DFT results

## LiCo₂P₃O₁₀ [P2₁/m, #11]
r2SCAN+U results
formation energy relative to the convex hull: 0.0 meV atom⁻¹
mass density: 3.61 g/cm³

## SnNbO₄ [Cm, #8]
DFT-r2SCAN results
formation energy relative to the convex hull: 103 meV atom⁻¹
energy of cohesion: 5.81 eV per atom
mass density: 5.76 g/cm³
spin-orbit-corrected formation energy per atom: -2.300 eV per atom

## Ra₂MnGe₂O₇ [P4̄2₁m, #113]
r2SCAN+U results
formation energy relative to the convex hull: 0.0 meV atom⁻¹
mass density: 6.03 g/cm³
spin-orbit-corrected formation energy per atom: -2.457 eV per atom

## Cu₂HfTeSe₂ [C2/m, #12]
DFT-r2SCAN results
formation energy relative to the convex hull: 70 meV atom⁻¹
energy of cohesion: 4.32 eV per atom
mass density: 7.46 g/cm³
spin-orbit-corrected formation energy per atom: -0.740 eV per atom